Computed values

At the rev-vdW-DF2 level, ZrAgGa₂ (space group P4/mmm, No. 123) shows a mean density of states in a window of roughly ±0.2 eV centred on E_F of 0.366 states/eV per atom and a mean magnitude of the group velocity on the Fermi surface of 6.192 10⁵ m/s. At the PBEsol+SOC level, Fe3Ni (space group P2/m) shows a mean density of states in a window of roughly ±0.2 eV centred on E_F of 0.987 states/eV per atom, a largest on-site spin moment of 2.476 μ_B and a maximum absolute m_orb over all atomic sites of 0.050 μ_B. At the GGA-PBEsol level, Co₂ZrSi₂ (space group I4/mmm, No. 139) ((100) plane strained biaxially by +3%) shows a mean density of states in a window of roughly ±0.2 eV centred on E_F of 0.522 states/eV per atom, an energy difference ΔE with respect to the unstrained lattice of 24.58 meV/atom and a half-trace of the in-plane stress tensor (compression negative) of 9.565 GPa. At the r²SCAN level, ScNiO₃ (space group R3c, No. 161) shows a mean density of states in a window of roughly ±0.2 eV centred on E_F of 0.141 states/eV per atom, a spin polarisation near the Fermi level of 100 %, a Voigt–Reuss–Hill shear modulus of 71.25 GPa, an isotropic Young's modulus in the Voigt–Reuss–Hill (VRH) scheme of 189.4 GPa, an elastic modulus C11 of 314.9 GPa and an elastic modulus C12 of 180.5 GPa.